PBEsol gives Eu3MgSe2Te2 in R3m a volume of the conventional unit cell (hexagonal axes) of 671.1 Å³ and a number of atoms in the cell of 24.
LDA predicts that rhombohedral Bi2Se3 in R-3m has a unit-cell volume (hexagonal axes, 15 atoms) of 418.4 Å³.